{"compound": "Bi₂SbTe", "space_group": "R3̄m", "method": "r2SCAN+rVV10", "N_6s(E_F) of Bi in states/(eV·Bi atom)": 0.016, "N_6p(E_F) of Bi in states/(eV·Bi atom)": 1.08, "N_5s(E_F) of Sb in states/(eV·Sb atom)": 0.10, "N_5p(E_F) of Sb in states/(eV·Sb atom)": 0.20, "N_5s(E_F) of Te in states/(eV·Te atom)": 0.096, "N_5p(E_F) of Te in states/(eV·Te atom)": 0.25}
{"compound": "TaNb₃Mo", "space_group": "Cm", "method": "DFT (r2SCAN)", "optical reflectivity R at 450 nm [%]": 57, "optical reflectivity R at 550 nm [%]": 58, "optical reflectivity R at 633 nm [%]": 59, "optical reflectivity R at 650 nm [%]": 59}